Simulation summary

Calculations on tetragonal KNaTiMn2As2O2 (I4mm) with DFT-r2SCAN yield a density of 4.48 g/cm³ and a cohesive energy of 4.22 eV/atom. With DFT-r2SCAN, we obtain for Nb2RuPt6 (C2/m) a permittivity at 633 nm (ε1) of 1.3 and a permittivity at 633 nm (ε2) of 31. With r²SCAN+rVV10, we obtain for P-4m2 CdZnTe2(100) [zincblende (110)] with a Fm-3m Na2S(110) overlayer a work of separation of 0.860 J/m², a shortest distance across of 2.59 Å and an interface dipole of -1.78 eV. With r²SCAN+rVV10, we obtain for triclinic Sb2F13(012) surface (P-1) (top layer F, then F, F, F and F) (remark: The work function lies outside the usual range, so it may be wrong) a work function of 10.06 eV. With DFT-r2SCAN, we obtain for monoclinic V4WRh (C2/m) a mean Bader basin volume (V) of 11.2 Å³, a mean Bader basin volume (W) of 18.5 Å³ and a mean Bader basin volume (Rh) of 18.7 Å³. Calculations on orthorhombic C15H15ClCuN3 (Cmc2_1) with r²SCAN+rVV10 yield a formation energy of -0.04 eV per atom. Calculations on P4_12_12 TeO2(100) with a Fm-3m Li2Te(111) overlayer with r²SCAN+rVV10 yield a work of separation of 1.08 J/m², a shortest distance across of 1.87 Å and an interface dipole of 0.101 eV. With DFT-r2SCAN, we obtain for Eu4CmO(BO3)3 (Cm) a site moments (Cm) of -6.33 μB. Calculations on monoclinic Mg4Mn5Te3O18 (C2/c) with r²SCAN+U yield a volume of 11.9 Å³ per atom. With DFT-r2SCAN, we obtain for monoclinic Y2CuZn2(20-1) surface (C2/m) (top layer Y2Zn, then Zn) an outer atoms move out from slab middle (Zn) of -0.19 Å and an outer atoms move out from slab middle (Y) of -0.10 Å. With PET-OMat-S (machine-learned potential), we obtain for cubic Ti3Ge (Pm-3n) a bulk modulus of 115 GPa. With BEEF-vdW, we obtain for rhombohedral Sc4In2GaN7 (R3m) a computed smallest direct gap of 1.677 eV. With DFT-r2SCAN, we obtain for orthorhombic NbNiAl (Imma) a states at the Fermi level of 0.53 per eV per atom. With DFT-PBEsol, we obtain for a (010) film of La3RuSn (about 7 Å thick (on the ordered crystal's own axes)) a lattice constant a of 5.927 Å, a lattice constant b of 7.199 Å, a mean distance to the nearest neighbour of 2.621 Å and a height between the outermost atoms of 6.489 Å. Calculations on tetragonal PtNi3 (I4/mmm) (non-spin-polarized) with DFT-r2SCAN yield a density of states within about 0.4 eV of the Fermi level of 1.953 states/eV per atom and an energy relative to the ferromagnetic start of 119.8 meV per Ni atom. Calculations on monoclinic TiGeSi (C2/c) with DFT-r2SCAN yield an elastic constant (C44) of 74.0 GPa, an elastic constant (C55) of 101 GPa, an elastic constant (C66) of 106 GPa, an elastic constant (C15) of 1.5 GPa, an elastic constant (C25) of -4.7 GPa and an elastic constant (C35) of -5.8 GPa. Calculations on CsCl-type TiBe with DFT-r2SCAN yield a density of 3.76 g/cm³, an energy above competing phases of 27 meV/atom, a cohesive energy of 4.40 eV/atom and a states at Fermi level of 0.24 per eV per atom. With DFT-HSE06, we obtain for a (110) film of HfAu2Zn (about 9 Å thick, with Mn for the outermost Hf) a work function of 4.40 eV. With DFT-r2SCAN, we obtain for monoclinic Ti3O5 (C2/m) a density of 4.28 g/cm³, an energy above competing phases of 4 meV/atom and a states at Fermi level of 0.25 per eV per atom. Experimentally, Ti3O5 (C2/m) has a density of 4.21 g/cm³ (298 K). Calculations on electrons in orthorhombic AgBiSCl2 (Cmcm) with HSE06 + SOC yield a Seebeck coefficient at 300 K (doping 1e+18 per cm³) of -494 μV/K, a Seebeck coefficient at 300 K (doping 1e+19 per cm³) of -298 μV/K, a Seebeck coefficient at 300 K (doping 1e+20 per cm³) of -123 μV/K and a Seebeck coefficient at 300 K (doping 1e+21 per cm³) of -25 μV/K. With r²SCAN+rVV10, we obtain for orthorhombic Fr2LiNbSe4 (Fddd) a formation energy of -1.31 eV per atom. Calculations on CuPO4 (P21/c) (no spin) with DFT-HSE06 yield a computed band gap of 2.17 eV. Calculations on rhombohedral TiF (R-3m) with r²SCAN+rVV10 yield a nearest neighbours (Ti–F) of 2.09 Å. Calculations on Ia-3 La2O3(110) with a Pm-3m CoGa(110) overlayer with r²SCAN+rVV10 (remark: this method failed a lab check: work of separation) yield a work of separation of 1.08 J/m². With r²SCAN with HSE06 band edges, we obtain for a missing N atom (VN) in triclinic CsCa(N3)3·H2O (P-1) (Wyckoff position 2i (0.04, 0.82, 0.45)) a transition level above valence band (+1/0) of 3.49 eV, a transition level below conduction band (+1/0) of 1.92 eV, a transition level above valence band (0/-1) of 4.53 eV, a transition level below conduction band (0/-1) of 0.88 eV, a transition level above valence band (-1/-2) of 5.21 eV and a transition level below conduction band (-1/-2) of 0.19 eV. With DFT-r2SCAN, we obtain for monoclinic Sc8P4S3 (C2/m) (remark: metallic, and in good metals electrons carry most of the heat) a bulk over shear modulus of 1.45, a longitudinal sound speed of 7.35 km/s, a transverse sound speed of 4.41 km/s, a mean sound speed of 4.88 km/s, a Debye temperature of 543 K and a minimum lattice thermal conductivity of 1.3 W/(m K). Calculations on ScZrCu6 (Pmm2) with DFT-r2SCAN yield an elastic constant (C44) of 47.8 GPa, an elastic constant (C55) of 23.7 GPa and an elastic constant (C66) of 40.9 GPa. With DFT-HSE06, we obtain for trigonal CsAgHfF6 (P312) (shear strain of +2.25% between the [1-100] and [11-20] directions) a lowest optical phonon at the zone centre (negative if imaginary) of 33.87 cm⁻¹. Calculations on the Ca/SiGe(100) contact with r²SCAN with HSE06 band edges yield an electron barrier of 0.238 eV and a hole barrier of 0.797 eV. Calculations on tetragonal Cu2GaBSe4 (I-4) with r²SCAN+rVV10 yield a bulk modulus of 85 GPa. Calculations on cubic CaIrF6 (Fm-3m) with DFT-r2SCAN yield a nearest neighbours (Ir–F) of 1.94 Å and a nearest neighbours (Ca–F) of 2.24 Å. Calculations on trigonal KYSnBr6 (P-31c) with r²SCAN+rVV10 yield an electron density of states mass of 12 m_e, an effective density of conduction states at 300 K of 1e+21 per cm³, a distance to the next conduction band of 0.00 eV, a hole mass of 11 m_e, a hole density of states mass of 15 m_e and an effective density of valence states at 300 K of 1.5e+21 per cm³.